Calculated properties

Q: What does r2SCAN+rVV10 with HSE06 band edges give for C on Bi's site in Sr3BiN (Pm-3m)?
A: The no. of unpaired e⁻ (charge +1) is 2, the no. of unpaired e⁻ (charge 0) is 1 and the no. of unpaired e⁻ (charge -1) is 0.00.